Computed values

monoclinic Bi4Ti3O12 by r2SCANh -> E_form -2.29 eV/atom
KCuZrSe3 [Cmcm], free carriers (electrons) by HSE06+SOC -> S (900 K, doping 1e+18 cm⁻³) -483 μV/K, S (900 K, doping 1e+19 cm⁻³) -506 μV/K, S (900 K, doping 1e+20 cm⁻³) -311 μV/K, S (900 K, doping 1e+21 cm⁻³) -112 μV/K
HfTiCN [R3m] by r²SCAN -> Ti quadrupolar coupling constant CQ (absolute value) 0.402 MHz, highest zero-field quadrupole resonance frequency of the Ti nuclei 0.086 MHz, Vzz(C) 0.07 ×10²¹ V/m², asymmetry parameter η of the C EFG tensor 0.00, Vzz(N) -0.30 ×10²¹ V/m², asymmetry parameter η of the N EFG tensor 0.00
Rb2PaI4Cl2 [C2/m] by r2SCAN+rVV10 -> saturation magnetic polarisation Js 0.033 T
Mn3Ga4 [C2/m] by r²SCAN -> second-order elastic constant C44 19.1 GPa, second-order elastic constant C55 44.1 GPa, second-order elastic constant C66 65.6 GPa, second-order elastic constant C15 10.5 GPa, second-order elastic constant C25 -11.3 GPa, second-order elastic constant C35 11.0 GPa
Zr2TiBi [I4/mcm] by r²SCAN -> incompressibility 93 GPa
ordered Hf0.5Ti0.5GeO4 [Cmm2] by HSE -> computed smallest valence-to-conduction band gap at the same k-point 3.605 eV
Ti5Ge2Si2 [Cmce] by r²SCAN -> distance between nearest silicon atoms 2.41 angstrom, shortest Ti–Si bond length 2.56 angstrom, shortest Ti–Ge bond length 2.60 angstrom
K2LiInMo3O12 [P21] by r²SCAN -> Vzz(Li) 0.082 ×10²¹ V/m², asymmetry parameter η of the Li EFG tensor 0.77, Li quadrupolar coupling constant CQ (absolute value) 0.079 MHz, highest zero-field quadrupole resonance frequency of the Li nuclei 0.043 MHz, Vzz(In) 2.27 ×10²¹ V/m², asymmetry parameter η of the In EFG tensor 0.69
amorphous Ni64B36 (at.%) by r²SCAN (remark: a learned potential made the glass; this method failed its lab check) -> κe + κL at 100 K 2.28 W/m-K, κe + κL at 150 K 3.28 W/m-K, κe + κL at 200 K 4.23 W/m-K, κe + κL at 250 K 5.16 W/m-K, κe + κL at 400 K 7.87 W/m-K, κe + κL at 500 K 9.64 W/m-K
LaZr2Co9 [R-3m] by r²SCAN -> density of states at the Fermi level 0.94 per eV per atom
LaRh2 [P63/mmc], (10-10) surface, 9.3 Å film by MACE-MPA-0 (machine-learned potential) -> specific surface energy 1.25 J m⁻²
Fr2ZrW3O12 [C2], interstitial H by r2SCAN with HSE06 band edges (remark: further charges may be stable) -> number of unpaired electrons in the +1 charge state 0.00, number of unpaired electrons in the 0 charge state 1
P63/mmc Cr2AlC(0001) on Cmcm La3TaO7(110) by r2SCAN+rVV10 (remark: this method failed a lab check: work of separation) -> separation work 1.38 J m⁻²
ordered Cd0.75Zn0.25O [Pm], +1.8% shear strain between [001] and [010] by r²SCAN -> minimum optical phonon frequency ω_min at the Γ point (imaginary modes negative) 46.76 cm^-1
Sc2Ti11Mo8Pt3B24 [Pmmm] by GGA-PBEsol -> magnetization M 0.00 μ_B/atom
ordered AgMg1.875Hg0.125GaTe4 [I-4], (1 1 0) surface by r²SCAN -> specific surface energy 0.32 J m⁻²
ordered In0.4Ga0.2Al0.4N [I-4m2] by PET-OMAD-S (machine-learned potential) -> stiffness matrix element C44 99.81 GPa, Poisson's ratio (Voigt–Reuss–Hill average) 0.299, Vickers hardness (empirical model) 11.50 GPa, vL (polycrystal) 6.880 km s⁻¹, S-wave velocity of the polycrystalline material 3.682 km s⁻¹, Debye temperature ΘD from the average sound velocity 527.3 K
Mg2GaAl9 [P4/mmm] by r²SCAN -> spectral width of the indefinite-permittivity range 0.00 eV, mean ε2 over 800–2500 nm (interband only, no Drude term) 76
ScCrAs2 [R-3m], (11-20) surface, 5.6 Å film by GGA-PBEsol -> magnetization M 0.74 μ_B/atom
Im-3m K(111)/I41/amd GdVO4(100) stack by r2SCAN+rVV10 -> shortest interfacial contact distance 2.56 angstrom, interface dipole potential -2.32 eV
LuPdGa2 [Cmcm] by r²SCAN -> mean Lu Bader volume 14.9 Å3, mean Pd Bader volume 21.0 Å3, mean Ga Bader volume 17.3 Å3
Ga4Al3 [C2/m] by r²SCAN -> unscreened free-electron (Drude) plasma energy 9.44 eV, lowest bare plasma energy over all polarisations 8.85 eV, lowest bulk plasmon energy 14.38 eV, plasmonic quality factor −ε1/ε2 at 633 nm 2.1, solar absorptance at zero transmittance 10 %, visible light transmission (VLT) through a 10 nm film 8 %
Rb2Mo3O9(SeO3) [P63] by r²SCAN -> m*_DOS (electrons) 16 m₀, Nc at room temperature 1.6e+21 cm⁻³, ΔE to next CB 0.00 eV, mh* 26 m₀, effective hole mass for density of states calculations 14 m₀, effective density of states at the valence band edge at room temperature 1.3e+21 cm⁻³